{"compound": "ordered Sn0.5Ge0.5Se0.25S0.5Te0.25", "space_group": "Pm", "method": "r2SCAN+rVV10", "average distance from Se to its 3 nearest neighbors [Å]": 2.648, "average distance from S to its 3 nearest neighbors [Å]": 2.547}